First-principles data

Mo6IrPt (Pm-3), Fe_Ir, 1 out of 4 / r2SCAN meta-GGA / mean density of states in a window of roughly ±0.4 eV centred on E_F 0.939 states/eV per atom / spin polarisation in the vicinity of the Fermi level -1.45 % / net spin magnetization integrated over the cell 3.457 μ_B / largest local spin magnetic moment μ_spin 2.824 μ_B
6R-tantalum disulfide, In_Ta (site 1 of 2), 1 out of 8 / DFT-LDA / mean density of states in a window of roughly ±0.4 eV centred on E_F 0.460 states/eV per atom
NbMo3Se6Te2 (P3m1), at 6 GPa / r2SCAN meta-GGA / mean density of states in a window of roughly ±0.4 eV centred on E_F 0.280 states/eV per atom
Sr2TaO4 (I4/mmm) / HSE06 hybrid DFT / mean density of states in a window of roughly ±0.4 eV centred on E_F 0.284 states/eV per atom
D022 tantalum trialuminide, Fe_Al (site 1 of 2), 1 out of 27 / PBEsol+SOC / mean density of states in a window of roughly ±0.4 eV centred on E_F 0.293 states/eV per atom / net spin magnetization integrated over the cell 3.301 μ_B / largest local spin magnetic moment μ_spin 2.606 μ_B / maximum on-site orbital magnetic moment (absolute value) 0.138 μ_B
Zr3S3Se2Te (P3m1) / TM (remark: doubtful) / mean density of states in a window of roughly ±0.4 eV centred on E_F 0.226 states/eV per atom
Ga5N3P2 (R3m), Mg_Ga (site 3 of 5), 1 out of 15 / DFT (PBEsol) / mean density of states in a window of roughly ±0.4 eV centred on E_F 0.086 states/eV per atom
Pd2PTe3 (P-3m1), on the lattice of Pd2AsTe3 / DFT (PBEsol) / mean density of states in a window of roughly ±0.4 eV centred on E_F 0.416 states/eV per atom
ordered Sr0.5Ca0.5GeN (P2_1/m), 2/2 superlattice / vdW-DF3-opt1 / mean density of states in a window of roughly ±0.4 eV centred on E_F 0.189 states/eV per atom
CeCr4Mn3O12 (Im-3) / DFT (PBEsol) (remark: not the ground state) / mean density of states in a window of roughly ±0.4 eV centred on E_F 0.589 states/eV per atom / spin polarisation in the vicinity of the Fermi level -64.27 % / largest local spin magnetic moment μ_spin 3.204 μ_B
Nb3VSe10 (Pm) / rev-vdW-DF2 / mean density of states in a window of roughly ±0.4 eV centred on E_F 0.293 states/eV per atom
Ti2Ni3 (I4/mmm) / DFT (PBEsol) / mean density of states in a window of roughly ±0.4 eV centred on E_F 0.799 states/eV per atom
Mg6Bi2N (Fm-3m), Mg_Bi^{0}, 36-atom simulation cell / v2-sregTM / mean density of states in a window of roughly ±0.4 eV centred on E_F 0.209 states/eV per atom
SrCu2Al3 (P6/mmm) / HSEsol (remark: doubtful) / mean density of states in a window of roughly ±0.4 eV centred on E_F 0.239 states/eV per atom
Fr2CuF5 (P4/mmm), O_F (5-fold site), O doping level: 10% / r2SCAN meta-GGA (remark: doubtful: the cells may differ in a second way, such as a distortion that only some of them made, so their differences needn't come from the stated change) / mean density of states in a window of roughly ±0.4 eV centred on E_F 0.036 states/eV per atom / spin polarisation in the vicinity of the Fermi level 50.35 % / net spin magnetization integrated over the cell 3 μ_B / largest local spin magnetic moment μ_spin 1.203 μ_B
TiNb6C2N5 (Imm2) / DFT-LDA / mean density of states in a window of roughly ±0.4 eV centred on E_F 0.443 states/eV per atom